Compound, Space group, System, Functional, Result
tetragonal Mg₃₀NiVO₃₂, P4/mmm, at T = 300 K, r2SCAN+U, phonon thermal conductivity 35 W/(m·K); lattice contribution to thermal conductivity in the isotopically pure limit 36 W/(m·K); phonon thermal conductivity κph in grains of size 100 nm 14 W/(m·K); lattice thermal diffusivity 11 mm²/s; volumetric specific heat at constant volume 3.29 MJ/(m³ K); heat-capacity-weighted phonon–phonon linewidth in per cent of frequency 0.73
LaCo3Cr4O12, Im-3, at 600 K, r2SCAN+U, phonon thermal conductivity 6.5 W/(m·K); lattice contribution to thermal conductivity in the isotopically pure limit 6.6 W/(m·K); phonon thermal conductivity κph in grains of size 100 nm 4.7 W/(m·K); lattice thermal diffusivity 1.7 mm²/s; volumetric specific heat at constant volume 3.84 MJ/(m³ K); heat-capacity-weighted phonon–phonon linewidth in per cent of frequency 2.1
alpha-dinickel diphosphate, -, at T = 600 K, r2SCAN+U, phonon thermal conductivity 2.9 W/(m·K); lattice contribution to thermal conductivity in the isotopically pure limit 2.9 W/(m·K); phonon thermal conductivity κph in grains of size 100 nm 2.4 W/(m·K); lattice thermal diffusivity 0.86 mm²/s; volumetric specific heat at constant volume 3.32 MJ/(m³ K); heat-capacity-weighted phonon–phonon linewidth in per cent of frequency 3.6
orthorhombic ZnInON, Pca2₁, at T = 600 K, DFT-r2SCAN, phonon thermal conductivity 11 W/(m·K); lattice contribution to thermal conductivity in the isotopically pure limit 11 W/(m·K); phonon thermal conductivity κph in grains of size 100 nm 6.7 W/(m·K); lattice thermal diffusivity 3.8 mm²/s; volumetric specific heat at constant volume 2.84 MJ/(m³ K); heat-capacity-weighted phonon–phonon linewidth in per cent of frequency 2.0
Mg4MnSe5, I-4, at 300 K, r2SCAN+rVV10, phonon thermal conductivity 16 W/(m·K); lattice contribution to thermal conductivity in the isotopically pure limit 17 W/(m·K); phonon thermal conductivity κph in grains of size 100 nm 6.8 W/(m·K); lattice thermal diffusivity 11 mm²/s; volumetric specific heat at constant volume 1.48 MJ/(m³ K); heat-capacity-weighted phonon–phonon linewidth in per cent of frequency 0.87
tetragonal terbium(III) phosphate, I4₁/amd, at T = 300 K, DFT-r2SCAN, phonon thermal conductivity 16 W/(m·K); lattice contribution to thermal conductivity in the isotopically pure limit 16 W/(m·K); phonon thermal conductivity κph in grains of size 100 nm 8.7 W/(m·K); lattice thermal diffusivity 7.0 mm²/s; volumetric specific heat at constant volume 2.28 MJ/(m³ K); heat-capacity-weighted phonon–phonon linewidth in per cent of frequency 1.0
orthorhombic LiCaSb, Pnma, at T = 600 K, DFT-r2SCAN, a-axis lattice thermal conductivity 2.0 W/(m·K); lattice thermal conductivity along the b axis 2.0 W/(m·K); lattice part of the thermal conductivity along c 1.4 W/(m·K)
orthorhombic Ca₂CdP₂, Cmc2₁, at T = 600 K, DFT-r2SCAN, phonon thermal conductivity 1.4 W/(m·K); lattice contribution to thermal conductivity in the isotopically pure limit 1.4 W/(m·K); phonon thermal conductivity κph in grains of size 100 nm 1.1 W/(m·K); lattice thermal diffusivity 0.81 mm²/s; volumetric specific heat at constant volume 1.71 MJ/(m³ K); heat-capacity-weighted phonon–phonon linewidth in per cent of frequency 4.6
trigonal PbThI₆, P3̄1c, at T = 300 K, r2SCAN+rVV10, a-axis lattice thermal conductivity 0.32 W/(m·K); lattice thermal conductivity along the b axis 0.32 W/(m·K); lattice part of the thermal conductivity along c 0.43 W/(m·K)
monoclinic In₂Ti₂O₇, C2/m, at T = 300 K, DFT-r2SCAN, a-axis lattice thermal conductivity 6.5 W/(m·K); lattice thermal conductivity along the b axis 5.9 W/(m·K); lattice part of the thermal conductivity along c 6.2 W/(m·K)
monoclinic silver indium tungsten oxide, P2/c, at T = 600 K, DFT-r2SCAN, a-axis lattice thermal conductivity 1.0 W/(m·K); lattice thermal conductivity along the b axis 1.2 W/(m·K); lattice part of the thermal conductivity along c 2.0 W/(m·K)
CuMo2SbO8, C2/c, at 300 K, DFT-r2SCAN, phonon thermal conductivity 1.9 W/(m·K); lattice contribution to thermal conductivity in the isotopically pure limit 1.9 W/(m·K); phonon thermal conductivity κph in grains of size 100 nm 1.7 W/(m·K); lattice thermal diffusivity 0.71 mm²/s; volumetric specific heat at constant volume 2.62 MJ/(m³ K); heat-capacity-weighted phonon–phonon linewidth in per cent of frequency 4.0
AlGeSe3, P-31m, at 600 K, r2SCAN+rVV10, a-axis lattice thermal conductivity 4.3 W/(m·K); lattice thermal conductivity along the b axis 4.3 W/(m·K); lattice part of the thermal conductivity along c 0.81 W/(m·K)
orthorhombic Ho₃GaS₆, Cmc2₁, at T = 300 K, DFT-r2SCAN, a-axis lattice thermal conductivity 3.5 W/(m·K); lattice thermal conductivity along the b axis 2.6 W/(m·K); lattice part of the thermal conductivity along c 3.7 W/(m·K)
hexagonal Sc₂O₂Se, P6₃/mmc, at T = 600 K, DFT-r2SCAN, phonon thermal conductivity 6.3 W/(m·K); lattice contribution to thermal conductivity in the isotopically pure limit 6.4 W/(m·K); phonon thermal conductivity κph in grains of size 100 nm 5.1 W/(m·K); lattice thermal diffusivity 2.3 mm²/s; volumetric specific heat at constant volume 2.75 MJ/(m³ K); heat-capacity-weighted phonon–phonon linewidth in per cent of frequency 3.1
ErAgW2O8, C2/m, at 600 K, DFT-r2SCAN, phonon thermal conductivity 1.1 W/(m·K); lattice contribution to thermal conductivity in the isotopically pure limit 1.1 W/(m·K); phonon thermal conductivity κph in grains of size 100 nm 1.0 W/(m·K); lattice thermal diffusivity 0.36 mm²/s; volumetric specific heat at constant volume 3.04 MJ/(m³ K); heat-capacity-weighted phonon–phonon linewidth in per cent of frequency 6.3
trigonal La₆MnSn₂S₁₄, P3, at T = 600 K, DFT-r2SCAN, a-axis lattice thermal conductivity 0.77 W/(m·K); lattice thermal conductivity along the b axis 0.77 W/(m·K); lattice part of the thermal conductivity along c 0.83 W/(m·K)
tetragonal Ti₂Pt₂InBi, I4̄2d, at T = 600 K, DFT-r2SCAN, a-axis lattice thermal conductivity 4.1 W/(m·K); lattice thermal conductivity along the b axis 4.1 W/(m·K); lattice part of the thermal conductivity along c 3.8 W/(m·K)
rhombohedral SiAsSe₃, R3̄, at T = 300 K, r2SCAN+rVV10, phonon thermal conductivity 1.8 W/(m·K); lattice contribution to thermal conductivity in the isotopically pure limit 1.8 W/(m·K); phonon thermal conductivity κph in grains of size 100 nm 1.3 W/(m·K); lattice thermal diffusivity 1.2 mm²/s; volumetric specific heat at constant volume 1.47 MJ/(m³ K); heat-capacity-weighted phonon–phonon linewidth in per cent of frequency 2.3
triple perovskite barium cobalt tantalate, -, at T = 600 K, r2SCAN+U, phonon thermal conductivity 3.0 W/(m·K); lattice contribution to thermal conductivity in the isotopically pure limit 3.0 W/(m·K); phonon thermal conductivity κph in grains of size 100 nm 2.5 W/(m·K); lattice thermal diffusivity 1.0 mm²/s; volumetric specific heat at constant volume 2.84 MJ/(m³ K); heat-capacity-weighted phonon–phonon linewidth in per cent of frequency 3.8
rhombohedral SnP₂Se₆, R3, at T = 300 K, r2SCAN+rVV10, phonon thermal conductivity 2.2 W/(m·K); lattice contribution to thermal conductivity in the isotopically pure limit 2.2 W/(m·K); phonon thermal conductivity κph in grains of size 100 nm 1.4 W/(m·K); lattice thermal diffusivity 1.5 mm²/s; volumetric specific heat at constant volume 1.45 MJ/(m³ K); heat-capacity-weighted phonon–phonon linewidth in per cent of frequency 1.5
monoclinic RhSnS, P2₁/c, at T = 300 K, DFT-r2SCAN, a-axis lattice thermal conductivity 15 W/(m·K); lattice thermal conductivity along the b axis 14 W/(m·K); lattice part of the thermal conductivity along c 14 W/(m·K)
YBO3, R-3c, at 300 K, DFT-r2SCAN, phonon thermal conductivity 6.5 W/(m·K); lattice contribution to thermal conductivity in the isotopically pure limit 6.6 W/(m·K); phonon thermal conductivity κph in grains of size 100 nm 4.8 W/(m·K); lattice thermal diffusivity 2.9 mm²/s; volumetric specific heat at constant volume 2.28 MJ/(m³ K); heat-capacity-weighted phonon–phonon linewidth in per cent of frequency 2.0
BiCuO3, Pnma, at 600 K, DFT-r2SCAN, a-axis lattice thermal conductivity 1.9 W/(m·K); lattice thermal conductivity along the b axis 3.4 W/(m·K); lattice part of the thermal conductivity along c 1.8 W/(m·K)
tetragonal Zr₂Pd₂InSb, I4̄2d, at T = 600 K, DFT-r2SCAN, phonon thermal conductivity 5.7 W/(m·K); lattice contribution to thermal conductivity in the isotopically pure limit 5.8 W/(m·K); phonon thermal conductivity κph in grains of size 100 nm 3.9 W/(m·K); lattice thermal diffusivity 3.0 mm²/s; volumetric specific heat at constant volume 1.91 MJ/(m³ K); heat-capacity-weighted phonon–phonon linewidth in per cent of frequency 1.0
monoclinic BaAl₂TeO₆, C2/c, at T = 600 K, DFT-r2SCAN, phonon thermal conductivity 2.1 W/(m·K); lattice contribution to thermal conductivity in the isotopically pure limit 2.1 W/(m·K); phonon thermal conductivity κph in grains of size 100 nm 1.8 W/(m·K); lattice thermal diffusivity 0.81 mm²/s; volumetric specific heat at constant volume 2.53 MJ/(m³ K); heat-capacity-weighted phonon–phonon linewidth in per cent of frequency 4.4
monoclinic InIrSe₃, C2/m, at T = 300 K, DFT-r2SCAN, a-axis lattice thermal conductivity 11 W/(m·K); lattice thermal conductivity along the b axis 9.2 W/(m·K); lattice part of the thermal conductivity along c 5.3 W/(m·K)
orthorhombic ZnGaSnSb₃, Imm2, at T = 600 K, r2SCAN+rVV10, a-axis lattice thermal conductivity 6.3 W/(m·K); lattice thermal conductivity along the b axis 6.0 W/(m·K); lattice part of the thermal conductivity along c 3.9 W/(m·K)
LiBaMnO3, Cmcm, at 300 K, r2SCAN+U, phonon thermal conductivity 3.3 W/(m·K); lattice contribution to thermal conductivity in the isotopically pure limit 3.4 W/(m·K); phonon thermal conductivity κph in grains of size 100 nm 2.7 W/(m·K); lattice thermal diffusivity 1.3 mm²/s; volumetric specific heat at constant volume 2.63 MJ/(m³ K); heat-capacity-weighted phonon–phonon linewidth in per cent of frequency 5.3
chondrodite (Mg₅Si₂O₈F₂), -, at T = 300 K, DFT-r2SCAN, phonon thermal conductivity 9.2 W/(m·K); lattice contribution to thermal conductivity in the isotopically pure limit 9.3 W/(m·K); phonon thermal conductivity κph in grains of size 100 nm 6.3 W/(m·K); lattice thermal diffusivity 3.3 mm²/s; volumetric specific heat at constant volume 2.76 MJ/(m³ K); heat-capacity-weighted phonon–phonon linewidth in per cent of frequency 1.3
monoclinic Ga₂Al₂GeO₈, C2/m, at T = 300 K, DFT-r2SCAN, a-axis lattice thermal conductivity 14 W/(m·K); lattice thermal conductivity along the b axis 35 W/(m·K); lattice part of the thermal conductivity along c 17 W/(m·K)
RhSbP, P21/c, at 600 K, DFT-r2SCAN, phonon thermal conductivity 12 W/(m·K); lattice contribution to thermal conductivity in the isotopically pure limit 12 W/(m·K); phonon thermal conductivity κph in grains of size 100 nm 6.3 W/(m·K); lattice thermal diffusivity 5.3 mm²/s; volumetric specific heat at constant volume 2.18 MJ/(m³ K); heat-capacity-weighted phonon–phonon linewidth in per cent of frequency 0.93